DFT results

Q: What does r2SCAN give for the Mg-Nb-Pd compound Mg2NbPd3 [P4/mmm]?
A: The CIELAB lightness L* is 81, the a* (CIELAB colour) is 8, the color parameter b* is 3 and the chroma C* is 8.

Q: What does r2SCAN give for the La-Pd-Bi compound LaPd9Bi2 [P4/mmm]?
A: The CIELAB lightness L* is 81, the a* (CIELAB colour) is 0.00, the color parameter b* is 3 and the chroma C* is 3.